Calculations on HfPdSi in F-43m, no. 216 with GGA-PBEsol yield a c44 of 83.59 GPa, a ν_VRH of 0.321, a longitudinal wave speed c_L in a polycrystal of 5.061 km/s, a transverse elastic wave velocity in the polycrystal of 2.596 km/s and a Debye temperature Θ_D from the average sound velocity of 330.4 K.

With r²SCAN, we obtain for cubic Mg2Sn (under an applied pressure of 2 GPa) a minimum optical phonon frequency ω_min at the Γ point (imaginary modes negative) of 207.7 cm-1.

With anisotropic Eliashberg theory in PBEsol, we obtain for NaCa3N in P63/mmc a T_c obtained by solving the anisotropic Eliashberg equations of 0.0 K.

With r²SCAN, we obtain for double perovskite O6Sr2TaY a mass density of 6.38 g/cc, an E_compound − E_competing phases of -45 meV atom⁻¹ and a cohesive energy (E_coh) of 6.74 eV atom⁻¹.

Calculations on scheelite-type BaWO4 in I41/a with r²SCAN yield a mass density of 6.33 g/cc, an E_compound − E_competing phases of -91 meV atom⁻¹ and a cohesive energy (E_coh) of 6.44 eV atom⁻¹. Experiment gives it a density of 6.4 g/cm³ (tetragonal).

With r²SCAN, we obtain for CuEuFS in P4/nmm, no. 129 a particle elongation (Gibbs–Wulff construction) of 1, a degree of flatness of the equilibrium particle shape of 1.14, a weighted surface energy γ̄ (Wulff shape) of 0.62 J/m^2, a nanoparticle formation energy (size 5 nm) of -2.173 eV atom⁻¹ and a sphericity Ψ of the equilibrium particle shape of 0.90.

With r²SCAN+rVV10, against HSE06's band edges, we obtain for a Te dopant on an I site in I3N2NaSr4 in R-3m, no. 166 a defect donor level below the conduction band edge of 2.15 eV, an acceptor ionisation energy (E_A − E_V) of 0.63 eV and an energy separation between the deepest defect level and the nearest band edge of 0.63 eV.

With HSEsol, we obtain for Cl24K10Pd5 in P4mm, no. 99 a computed band gap of 1.74 eV.